First-principles data

Task: estimate the MACE-MPA-0+D3(BJ) (machine-learned potential) result for Al2PAs [#8].
Answer: unit cell volume 341.8 Å³ and number of formula units Z 4

Task: estimate the PET-OMAD-S (machine-learned potential) result for ZnPbSn2P3Sb [#1].
Answer: volume of the unit cell 213.2 Å³ and number of formula units Z 1